| crystal | symmetry | method | result |
|---|---|---|---|
| ZrNiRhPt | No. 47 | DFT-r2SCAN | Zr 4d contribution to N(EF) in states per eV per Zr atom 0.14; Ni 3d contribution to N(EF) in states per eV per Ni atom 0.78; Rh 4d contribution to N(EF) in states per eV per Rh atom 0.50; Pt 5d contribution to N(EF) in states per eV per Pt atom 0.29 |
| BaCaSi2 | No. 38 | DFT-r2SCAN | Ba 5d contribution to N(EF) in states per eV per Ba atom 0.47; Ca 3d contribution to N(EF) in states per eV per Ca atom 0.25; Si 3p contribution to N(EF) in states per eV per Si atom 0.16 |
| Ba3Zn2NpO9 | No. 164 | DFT-r2SCAN | Ba 5d contribution to N(EF) in states per eV per Ba atom 0.007; Zn 3d contribution to N(EF) in states per eV per Zn atom 0.10; Np 6d contribution to N(EF) in states per eV per Np atom 0.002; Np 5f contribution to N(EF) in states per eV per Np atom 0.27; O 2p contribution to N(EF) in states per eV per O atom 0.15 |
| Ti5Fe4Au | No. 123 | DFT-r2SCAN | Ti 3d contribution to N(EF) in states per eV per Ti atom 0.56; Fe 3d contribution to N(EF) in states per eV per Fe atom 0.63; Au 5d contribution to N(EF) in states per eV per Au atom 0.13 |
| BaCu2Ag | R-3m | DFT-r2SCAN | Ba 5d contribution to N(EF) in states per eV per Ba atom 0.70; Cu 3d contribution to N(EF) in states per eV per Cu atom 0.084; Ag 4d contribution to N(EF) in states per eV per Ag atom 0.060 |
| LaPt2GeSb | No. 11 | DFT-r2SCAN | Sb 5p contribution to N(EF) in states per eV per Sb atom 0.34 |
| Mg2Au8Zn | No. 71 | DFT-r2SCAN | Au 5d contribution to N(EF) in states per eV per Au atom 0.049; Zn 3d contribution to N(EF) in states per eV per Zn atom 0.006 |
| Y2Pd9Zn | No. 123 | DFT-r2SCAN | Y 4d contribution to N(EF) in states per eV per Y atom 0.44; Pd 4d contribution to N(EF) in states per eV per Pd atom 0.73; Zn 3d contribution to N(EF) in states per eV per Zn atom 0.014 |